{"compound": "rhombohedral NiPdPt2", "space_group": "R-3m", "method": "r2SCAN", "ωp [eV]": 6.91, "rms band velocity at the Fermi level [×10⁵ m/s]": 6.81, "ρλ [×10⁻¹⁶ Ω m²]": 7.55, "minimum plasma frequency [eV]": 4.43, "maximum Drude plasma frequency [eV]": 7.86, "resistivity–mean free path product along the best axis [×10⁻¹⁶ Ω m²]": 5.85}
{"compound": "Na3PuO4", "space_group": "Cmmm", "method": "r2SCAN", "electron mass parallel to the b-axis [m0]": 7.5, "me* along a [m0]": 18}
{"compound": "orthorhombic Ni4GeP", "space_group": "Pnma", "method": "r2SCAN", "electric field gradient (EFG) Vzz at germanium nuclei [×10²¹ V/m²]": 7.83, "quadrupole asymmetry parameter for germanium": 0.46, "absolute value of the nuclear quadrupole coupling constant of germanium [MHz]": 37.1, "position of the highest-frequency peak in the germanium NQR spectrum [MHz]": 6.07, "electric field gradient (EFG) Vzz at phosphorus nuclei [×10²¹ V/m²]": 1.73, "quadrupole asymmetry parameter for phosphorus": 0.32}
{"compound": "monoclinic Sr2Pt2Al", "space_group": "C2/c", "method": "r2SCAN", "electric field gradient (EFG) Vzz at strontium nuclei [×10²¹ V/m²]": 7.80, "quadrupole asymmetry parameter for strontium": 0.93, "absolute value of the nuclear quadrupole coupling constant of strontium [MHz]": 57.5, "position of the highest-frequency peak in the strontium NQR spectrum [MHz]": 8.89, "electric field gradient (EFG) Vzz at aluminum nuclei [×10²¹ V/m²]": -1.89, "quadrupole asymmetry parameter for aluminum": 0.46}
{"compound": "spodumene (LiAlSi2O6)", "system": "point defect P_Si", "method": "r²SCAN with HSE06 band edges", "(1+/1-) charge transition level above the VBM [eV]": 5.73, "(1+/1-) charge transition level below the CBM [eV]": 1.81}
{"compound": "triclinic Ca2MnTaO6", "space_group": "P-1", "method": "r²SCAN+U", "elastic tensor component C45 [GPa]": -2.2, "elastic tensor component C46 [GPa]": -1.5, "elastic tensor component C56 [GPa]": 2.7}
{"compound": "V2O5(001) on top of t-ZrO2(101)", "method": "r²SCAN+rVV10", "work of separation per unit area [J m-2]": 0.526, "shortest nearest-neighbour distance across the interface [angstrom]": 2.30, "interfacial dipole [eV]": 0.0956}
{"compound": "(110) tetragonal AgCu2Zn3 surface", "space_group": "P4/mmm", "system": "t_film = 6.0 Å", "method": "r2SCAN", "γ_surf [J m-2]": 1.3}
{"compound": "tetragonal CaMg4Sn2", "space_group": "P4_2/mnm", "method": "r2SCAN", "ε′(633 nm)": 5.2, "imaginary part of the relative permittivity at 633 nm": 27}
{"compound": "monoclinic Li2LaCeSe4", "space_group": "P2/m", "method": "r²SCAN+rVV10", "hole mass along the b-axis [m0]": 22}
{"compound": "Rb2AgF5", "space_group": "P4/mmm", "method": "r2SCAN", "specific heat cv at 298 K [kJ/(kg K)]": 0.486}
{"compound": "PrNiZn4", "space_group": "P-6m2", "method": "r2SCAN", "E_form [eV/atom]": -0.4}
{"compound": "ordered Hf0.5Zr0.5O2", "space_group": "Pc", "system": "Mg_Hf-Y_Zr pair, chemically ordered alloy", "method": "HSE06", "remark": "the host may rearrange around Mg_Hf(0)", "Eb for Mg_Hf× + Y_Zr′ ⇌ (Mg_Hf–Y_Zr)′ (energy cost of separating the pair) [eV]": 0.35}
{"compound": "Cu2U3O8(CO3)2(OH)2·4H2O", "space_group": "P-1", "method": "r²SCAN+rVV10", "shear modulus G [GPa]": 24.6, "Young's modulus [GPa]": 63.1, "Poisson's ratio ν": 0.28, "crystal density [g cm⁻³]": 4.84, "bulk modulus (K) [GPa]": 44.1, "AU": 2.9, "expt.": "density = 4.71 g/cm³ (roubaultite, calculated from unit cell, X-ray)"}
{"compound": "triclinic C18H10Cl2", "space_group": "P-1", "method": "r²SCAN+D3(BJ)", "softest optical mode frequency at q = 0 (negative if unstable) [cm-1]": 25.05}
{"compound": "HgBeS2", "space_group": "Pna21", "system": "holes", "method": "HSE06 + SOC", "maximum S²σ/τ at 300 K [×10¹⁰ W/(m K² s)]": 8.6, "maximum S²σ/τ at 600 K [×10¹⁰ W/(m K² s)]": 26, "maximum S²σ/τ at 900 K [×10¹⁰ W/(m K² s)]": 41}
{"compound": "Ag2ZnO2", "space_group": "P43212", "method": "r²SCAN shifted to the HSE06 gap", "refractive index perpendicular to the c axis at 589 nm": 2.74, "c-axis refractive index at 589 nm": 2.71}
{"compound": "triclinic Cu2AuF8", "space_group": "P-1", "system": "for T = 300 K", "method": "r²SCAN+rVV10", "median mean free path of heat-carrying phonons [nm]": 14, "median group velocity vg of the heat carriers [km/s]": 1.9, "median relaxation time of heat-carrying phonons [ps]": 7.2}
{"compound": "Sn–As–Sb–Te glass (10 at.% Sn, 50 at.% As, 10 at.% Sb and 30 at.% Te)", "method": "r²SCAN+rVV10", "remark": "a learned potential made the glass", "harmonic specific heat at 100 K [kJ/(kg K)]": 0.191, "harmonic specific heat at 150 K [kJ/(kg K)]": 0.219, "harmonic specific heat at 200 K [kJ/(kg K)]": 0.231, "harmonic specific heat at 250 K [kJ/(kg K)]": 0.238, "harmonic specific heat at 300 K [kJ/(kg K)]": 0.241, "harmonic specific heat at 400 K [kJ/(kg K)]": 0.245}
{"compound": "tetragonal RuNi4Al5", "space_group": "P4/mmm", "system": "under uniaxial strain of +1.5% in the [001] direction, other dimensions fixed", "method": "PBEsol", "electronic DOS in a window of about ±0.2 eV centered on the Fermi energy [states/eV per atom]": 0.435, "ΔE vs. the undeformed cell [meV/atom]": 2.029, "uniaxial tensile stress (negative in compression) [GPa]": 3.655}
{"compound": "P63/mmc MoTe2(0001) on R-3m KPrO2(0001)", "method": "r²SCAN+rVV10", "work of separation per unit area [J m-2]": 0.29, "shortest nearest-neighbour distance across the interface [angstrom]": 3.71, "interfacial dipole [eV]": 2.39}
{"compound": "monoclinic Na2MnHf2Se6", "space_group": "C2/m", "method": "HSE06", "calculated VBM–CBM gap [eV]": 1.9}
{"compound": "BaOsH9", "space_group": "P63/mmc", "method": "HSE06", "calculated energy gap including spin-orbit interaction [eV]": 0.00}
{"compound": "claudetite II (arsenious oxide)", "system": "n-type carriers", "method": "HSE06 + SOC", "absolute Seebeck coefficient S(T = 600 K) at doping level N = 1e+18 cm⁻³ [μV K⁻¹]": -672, "absolute Seebeck coefficient S(T = 600 K) at doping level N = 1e+19 cm⁻³ [μV K⁻¹]": -474, "absolute Seebeck coefficient S(T = 600 K) at doping level N = 1e+20 cm⁻³ [μV K⁻¹]": -282, "absolute Seebeck coefficient S(T = 600 K) at doping level N = 1e+21 cm⁻³ [μV K⁻¹]": -120}